First-principles data

orthorhombic YSc₂Mg₂ (space group #63); r2SCAN; magnetic moment: 1.28 μB per formula unit
tetragonal Ni₃Ir (space group #139); r2SCAN; total magnetic moment: 3.05 μB per formula unit
monoclinic ZrSeS₂ (space group #6); r²SCAN+rVV10; total spin moment per formula unit: 0.00 μB
orthorhombic Li₂Tl₂SiTe₄ (space group #72); r²SCAN+rVV10; total magnetic moment: 0.00 μB per formula unit
tetragonal TiTa₂Nb₂Ni₁₄Te (space group #115); r2SCAN; net magnetic moment: 0.00 μB/formula unit
cubic Ru₂FeSn (space group #225); revPBE; total spin moment: 4.15 μB/formula unit
orthorhombic LaInSeS₂ (space group #62); r²SCAN+rVV10; magnetic moment per formula unit: 0.00 μB
tetragonal Ba₃Bi₄I₂ (space group #139); r²SCAN+rVV10; total magnetic moment: 0.00 μB per formula unit
tetragonal CaTh₂Ge₂ (space group #127); r2SCAN; total spin moment: 0.00 μB/formula unit
monoclinic Ca₄Al₂Si₂O₁₁ (space group #5); r2SCAN; magnetic moment per formula unit: 0.00 μB
SrMoF6 (space group Fm-3m); r2SCAN (remark: other calculations of this phase find no net moment); net moment per formula unit: 2.0 μB
tetragonal K₂CoPtF₆ (space group #123); PBEsol (remark: doubtful: a missing or small moment may come from starting with too little spin, or none; another spin order may be lower); net moment: 2.50 μB per formula unit